First-principles data

[r²SCAN] wurtzite AlSb: unit cell volume = 118.2 Å³, number of formula units Z = 2, volume per atom = 29.54 Å³
[GGA-PBEsol] tetragonal Ti₂Co₄AlIr [No. 123]: unit cell volume (Z = 1) = 96.04 Å³
[HSE] monoclinic Ag₂HgSiOTe₃ [No. 8]: cell volume = 460.6 Å³, number of formula units Z = 2
[GGA-PBE] LaAlO3 [I4/mcm]: unit cell volume = 221.9 Å³, number of atoms in the cell = 20
[HSE] hexagonal ordered Zr₀.₅Ti₀.₅Pd₃ [No. 194]: unit cell volume = 244.8 Å³, number of atoms in the cell = 16, volume per atom = 15.30 Å³
[r²SCAN] tetragonal Li₃AlCrN₄ [No. 82]: cell volume = 186.5 Å³, number of formula units Z = 2
[r²SCAN] EuPS3 [P21/c]: volume of the conventional unit cell (20 atoms) = 467.4 Å³
[r²SCAN] Sn3Pb2Si3 [P3m1]: conventional cell volume = 244.2 Å³, number of formula units Z = 1, volume per atom = 30.53 Å³